First-principles data

## Ge2ZrHfO6 in P4/mmm
DFT (PBE) results
volume of the unit cell (10 atoms): 139.2 Å³

## monoclinic Cd3Sn2Se2Te3 in C2/m
MACE-MPA-0 (machine-learned potential) results
volume of the unit cell: 572.2 Å³
number of atoms in the cell: 20
volume per atom: 28.61 Å³

## trigonal BaZn2(PO4)2 in P321
DFT-LDA results
volume of the unit cell (Z = 1): 188.8 Å³

## trigonal HgZn2Te3 in P3m1
DFT (PBEsol) results
volume of the unit cell (6 atoms): 180.5 Å³

## monoclinic KEuTi2O6 in Cm
r2SCAN meta-GGA results
volume of the unit cell (Z = 2): 235.4 Å³
volume per atom: 11.77 Å³

## rhombohedral PbSnSeTe in R3m
DFT (PBE) results
volume of the unit cell (hexagonal axes, 12 atoms): 378.1 Å³

## orthorhombic TiMo in Cmmm
DFT (PBE) results
volume of the unit cell (4 atoms): 63.84 Å³

## monoclinic Sc5InN6 in C2/m
DFT (PBEsol) results
volume of the unit cell: 274.2 Å³
number of formula units Z: 2
volume per atom: 11.43 Å³

## kotulskite (PdTe) in P63/mmc
r2SCAN meta-GGA results
volume of the unit cell (Z = 2): 87.04 Å³

## hexagonal Pd2BiSb in P-6m2
MACE-MPA-0 (machine-learned potential) results
volume of the unit cell: 88.78 Å³
number of formula units Z: 1

## Ti3Pt2PdGa2Al in Amm2
r2SCAN meta-GGA results
volume of the unit cell: 279.3 Å³
number of atoms in the cell: 18
volume per atom: 15.52 Å³

## MoNbS4 in Pmma
r²SCAN+D3(BJ) results
volume of the unit cell (12 atoms): 224.4 Å³